Compound, Space group, Theory, Result
V2TiS7, "Pmmn, No. 59", r2SCAN+rVV10, unit cell volume 366.4 Å³; number of formula units Z 2
Hg2Mg2CsAs3, "Pmmm, No. 47", hybrid DFT (HSE06), unit cell volume 220.7 Å³; number of atoms in the cell 8; volume per atom 27.58 Å³
Sn2CaP2, "R-3m, No. 166", DFT (r2SCAN), unit cell volume (hexagonal axes) 369.6 Å³; number of atoms in the cell 15
Zn4Ni3Rh, "P4/mmm, No. 123", DFT (r2SCAN), unit cell volume (8 atoms) 96.24 Å³
Cu6Sn5O16, P-1, r2SCAN+rVV10, unit cell volume (27 atoms) 301.1 Å³; volume per atom 11.15 Å³
InB3N4, "Imm2, No. 44", DFT-LDA, unit cell volume (Z = 2) 170.4 Å³
In3ScS6, "I4_1/amd, No. 141", r2SCAN+rVV10, unit cell volume (Z = 8) 1870 Å³; volume per atom 23.38 Å³
manganese(II) orthogermanate (Mn2GeO4), "I-4, No. 82", r2SCAN+U, unit cell volume (14 atoms) 199.9 Å³